Calculated properties

When Bi5Sc6Te (C2/m) is calculated with r2SCAN+rVV10, the volume of the unit cell is 635.8 Å³, the number of formula units Z is 2 and the volume per atom is 26.49 Å³.
We ran r2SCAN on AlPt6Sr4LiF36 (P1) and found that its volume of the unit cell (Z = 1) is 710.9 Å³.
We ran MS0 on Cd4ZnBeSe6 (Cm) and found that its volume of the unit cell is 611.6 Å³ and its number of formula units Z is 2.
When Sr2N2Cl (C2/c) is calculated with PBEsol, the volume of the unit cell is 384.8 Å³ and the number of atoms in the cell is 20.